Computed values

| crystal | symmetry | case | method | result | experiment |
|---|---|---|---|---|---|
| RbAg2Au3 (10-10) surface | P6/mmm, hexagonal | another cut | DFT (r2SCAN) | E_vac − EF 2.9 eV | - |
| stibnite antimony trisulfide | - | on the r2SCAN+rVV10 structure | HISS | calculated minimum direct energy gap 2.18 eV | smallest direct gap = 1.72 eV (single crystal, direct, optical absorption) |